Simulation summary

InAu5Si (space group P4/mmm, No. 123); r2SCAN; DOS(EF) (with SOC): 0.30 per eV per atom
Cu3O4 (space group Ibam, No. 72); r2SCAN; compression modulus: 90 GPa
ZrLi4S4 (space group C2/m, No. 12); r2SCAN; calculated energy gap: 1.57 eV
CoCu3O6 (space group Cmmm, No. 65); r2SCAN+U; C_abs/V of a small sphere in water (400–700 nm): 20 μm²/μm³; C_abs/V of a small sphere in water (700–1350 nm): 5.7 μm²/μm³
GaFeMn (space group I4mm, No. 107); r2SCAN; N_3d(EF) of Mn in states/(eV·Mn atom): 0.62; N_3d(EF) of Fe in states/(eV·Fe atom): 1.70; N_4s(EF) of Ga in states/(eV·Ga atom): 0.045; N_4p(EF) of Ga in states/(eV·Ga atom): 0.20
Ir2P(110) contact on CaS(100), fit 2; r2SCAN+rVV10 with HSE06 band edges (remark: this method failed a lab check: a barrier's change between two metals on one substrate); n-type Schottky barrier: 1.39 eV; p-type Schottky barrier: 2.01 eV
Ni6P7O24 (space group P21/m, No. 11); r2SCAN+U; volume: 11.2 Å³ per atom
Sn2NiBaGe (space group I4mm, No. 107); r2SCAN; 11 component of the elastic stiffness tensor in Voigt notation: 115 GPa; 12 component of the elastic stiffness tensor in Voigt notation: 42.8 GPa; 13 component of the elastic stiffness tensor in Voigt notation: 41.6 GPa; 33 component of the elastic stiffness tensor in Voigt notation: 119 GPa; 44 component of the elastic stiffness tensor in Voigt notation: 41.8 GPa; 66 component of the elastic stiffness tensor in Voigt notation: 43.0 GPa